{"formula": "Co2Cu4AgAl", "sg": "Pmm2", "xc": "PBEsol+DMFT", "electronic heat capacity coefficient γ [mJ/(mol K²)]": 43.224}
{"formula": "ZnRh2Sc3", "sg": "P4/mmm", "xc": "PBEsol+DMFT", "electronic heat capacity coefficient γ [mJ/(mol K²)]": 6.294}
{"formula": "lithium superoxide (LiO2)", "sg": "Immm", "xc": "DFT (r2SCAN)", "energy above hull [meV/atom]": 121, "cohesive energy [eV/atom]": 3.33, "states at Fermi level [per eV per atom]": 0.33, "unenhanced Sommerfeld coefficient [mJ/(mol K²)]": 2.34, "density [g/cm³]": 2.39}
{"formula": "Fe4NiZnO8", "sg": "R3m", "xc": "r2SCAN+U", "isochoric heat capacity (50 K) [J/(mol K)]": 29, "isochoric heat capacity (100 K) [J/(mol K)]": 98, "isochoric heat capacity (200 K) [J/(mol K)]": 211, "isochoric heat capacity (298 K) [J/(mol K)]": 270, "isochoric heat capacity (600 K) [J/(mol K)]": 326, "isochoric heat capacity (1000 K) [J/(mol K)]": 340}
{"formula": "CuAgZn6", "sg": "P4/mmm", "xc": "DFT (r2SCAN)", "energy above hull [meV/atom]": 48, "cohesive energy [eV/atom]": 1.97, "states at Fermi level [per eV per atom]": 0.19, "unenhanced Sommerfeld coefficient [mJ/(mol K²)]": 3.52, "density [g/cm³]": 8.39}
{"formula": "Ga2La6N", "sg": "C2/m", "xc": "DFT (r2SCAN)", "energy above hull [meV/atom]": 101, "cohesive energy [eV/atom]": 4.38, "states at Fermi level [per eV per atom]": 0.59, "unenhanced Sommerfeld coefficient [mJ/(mol K²)]": 12.60, "density [g/cm³]": 6.37}
{"formula": "Ti2WIn", "sg": "P4/mmm", "case": "+2% uniaxial strain along [110]", "xc": "PBEsol+DMFT", "electronic heat capacity coefficient γ [mJ/(mol K²)]": 6.856}
{"formula": "Ga2CoMg", "sg": "P21/c", "xc": "r2SCAN+DMFT at 600 K with a fixed double counting", "magnetic ions' share of the states at the poorer edge of the gap by DMFT, taken as 0 if there is no gap or a wide band sets it [%]": 0.00, "electronic heat capacity coefficient by DMFT [mJ/(mol K²)]": 1.664}
{"formula": "Ti5Ga2Sb", "sg": "I4/mcm", "xc": "DFT (r2SCAN)", "energy above hull [meV/atom]": 51, "cohesive energy [eV/atom]": 4.47, "states at Fermi level [per eV per atom]": 0.78, "unenhanced Sommerfeld coefficient [mJ/(mol K²)]": 14.72, "density [g/cm³]": 6.04, "formation energy with spin-orbit coupling [eV/atom]": -0.511}
{"formula": "In5Te6", "sg": "C2/m", "xc": "a learned potential, harmonic, at constant volume, without any electrons' part, on a structure that the potential relaxed and DFT didn't", "harmonic heat capacity at 298 K by a learned potential [J/(mol K)]": 270}
{"formula": "LiRu2Nb", "sg": "Fm-3m", "xc": "PBEsol+DMFT", "electronic heat capacity coefficient γ [mJ/(mol K²)]": 9.292}
{"formula": "Co4AgPd", "sg": "P4/mmm", "xc": "PBEsol+DMFT", "electronic heat capacity coefficient γ [mJ/(mol K²)]": 215.64}